{"compound": "NbTiCrN3", "space_group": "P-3m1", "method": "PET-OMat-S (machine-learned potential)", "conventional cell volume [Å³]": 117.3, "number of formula units Z": 2}
{"compound": "Ta16AlGa", "space_group": "C2/m", "method": "GGA-PBEsol", "conventional cell volume [Å³]": 627.8, "number of formula units Z": 2, "volume per atom [Å³]": 17.44}
{"compound": "RbBeBr3", "space_group": "R3m", "method": "r²SCAN", "unit cell volume (hexagonal axes, Z = 3) [Å³]": 506.8}
{"compound": "Ba16MnSc7Mo8O48", "space_group": "Fm-3m", "method": "r2SCAN+U", "unit-cell volume (Z = 4) [Å³]": 4410}
{"compound": "Al2Y6N", "space_group": "Fm-3m", "method": "r²SCAN", "cell volume V (Z = 4) [Å³]": 885.8}
{"compound": "V6AsN2", "space_group": "P312", "method": "PW91", "cell volume V (Z = 1) [Å³]": 112.6, "volume per atom [Å³]": 12.51}
{"compound": "PbRuYSi", "space_group": "P21/m", "method": "PET-OMat-S (machine-learned potential)", "unit cell volume [Å³]": 170.4, "number of formula units Z": 2}
{"compound": "Sr4LiB3N6", "space_group": "Im-3m", "method": "r2SCAN+rVV10", "cell volume [Å³]": 408.0, "number of atoms in the cell": 28}